First-principles data

According to the RPA on parting layers (on PBEsol's orbitals, with r2SCAN+D4's spacing and relaxation), ThNI (P4/nmm, tetragonal) has an exfoliation energy in the random phase approximation of 11.8 meV/Å².